Computed values

* Sr2Ru4Si3Ge (Amm2), at 2.5 GPa: DFT-r2SCAN d_max from Ru to its first coordination shell 2.438 Å, volumetric change -3.127 %